First-principles data

Mo3RhPt2 [#156]
functional: MACE-MPA-0 (machine-learned potential)
remark: without LO-TO splitting
maximum zone-center phonon frequency (no LO-TO splitting): 243 1/cm